RhSc₃C₄ (C2/m) / r2SCAN meta-GGA / volume of the unit cell (Z = 4): 370.6 Å³
AlAsO4 (F-43m) / PET-OMAD-S (machine-learned potential) / unit cell volume: 493.7 Å³ / number of atoms in the cell: 24